Task: estimate the r2SCAN result for orthorhombic Ca6Si5N2 (Pmmn).
Answer: reflectance at 450 nm 34 %, reflectance at 550 nm 35 %, reflectance at 633 nm 33 % and reflectance at 650 nm 33 %

Task: estimate the r2SCAN result for orthorhombic La3PtCu3 (Imm2).
Answer: reflectance at 450 nm 48 %, reflectance at 550 nm 47 %, reflectance at 633 nm 56 % and reflectance at 650 nm 58 %

Task: estimate the r2SCAN result for monoclinic Zn2Ga5 (C2/c).
Answer: reflectance at 450 nm 84 %, reflectance at 550 nm 82 %, reflectance at 633 nm 81 % and reflectance at 650 nm 82 %

Task: estimate the r2SCAN result for Sc8As3Se4S (R-3m).
Answer: reflectance at 450 nm 28 %, reflectance at 550 nm 23 %, reflectance at 633 nm 20 % and reflectance at 650 nm 20 %

Task: estimate the r2SCAN result for Ti3RhIr2 (Cmmm).
Answer: reflectance at 450 nm 53 %, reflectance at 550 nm 54 %, reflectance at 633 nm 54 % and reflectance at 650 nm 54 %

Task: estimate the r2SCAN result for monoclinic AgGa9Al2 (C2/m).
Answer: reflectance at 450 nm 84 %, reflectance at 550 nm 83 %, reflectance at 633 nm 81 % and reflectance at 650 nm 81 %

Task: estimate the r2SCAN+rVV10 result for Y8GeBi3Te4 (R-3m).
Answer: reflectance at 450 nm 33 %, reflectance at 550 nm 36 %, reflectance at 633 nm 34 % and reflectance at 650 nm 33 %

Task: estimate the r2SCAN+rVV10 result for tetragonal SrMgBi2 (I4/mmm).
Answer: reflectance at 450 nm 44 %, reflectance at 550 nm 32 %, reflectance at 633 nm 24 % and reflectance at 650 nm 23 %